We ran HSE06 on CuHgTeI (space group Pmma) and found that its calculated smallest direct gap is 1.93 eV.
When Mn3(BO3)2 (space group C2/m) (double counting: following, kelvin: 600) is calculated with PBEsol+DMFT at 600 K, paramagnetic, the DMFT band gap in the paramagnetic phase is 4.2 eV, the largest PM-state long-lived site magnetic moment along one axis calculated with DMFT is 4.9 μB and the maximum DMFT instantaneous local moment √⟨m_z²⟩ is 4.88 μB.
When TbScNi2 (space group Fm-3m) is calculated with a learned potential, quasi-harmonic to first order, on a structure that the potential relaxed and DFT didn't, the MLIP-predicted CLTE at T = 300 K, averaged over the three axes is 13.2 ppm/K, the mean α_L (ML potential, 300–1000 K) is 13.5 ppm/K, the Grüneisen parameter γ at 300 K (MLIP) is 1.66, the thermal pressure coefficient αK_T at 300 K (MLIP) is 3.80 MPa/K, the MLIP-predicted coefficient of thermal expansion α_a at 300 K is 13.2 ppm/K and the coefficient of thermal expansion in the b direction at 300 K calculated with a machine learning interatomic potential is 13.2 ppm/K.
When Gd2RuPd (space group P4/mmm) is calculated with r²SCAN, the net spin moment is 3.52 μ_B/atom.
We ran r²SCAN+D3(BJ) on a sheet of TiPtSe2Te2 (space group Pm) (1 layer) and found that its energy of cleavage is 0.43 J m⁻².
We ran r²SCAN on Gd2LuFeO6 (space group P21/c) and found that its volumetric mass density is 8.43 g cm⁻³, its ΔE vs. competing phases is 63 meV/atom and its energy of cohesion is 6.62 eV atom⁻¹.
When the (001) face of rock-salt CaS (space group Fm-3m) (5.6 Å thick) is calculated with HSE06, the calculated E_g is 3.79 eV. In the lab, bulk CaS (Fm-3m) shows a band gap of 4.41 eV.
When GaAs, doped with 10^16.4 cm⁻³ Zn, grown at 675 °C with anion share 0.38 and 10^−1 bar of hydrogen, annealed at 400 °C is calculated with r²SCAN, the log10 p (cm^-3) is 16.39, the acceptor level measured from the valence-band edge is 0.0222 eV and the dopant supersaturation is -1.32 eV.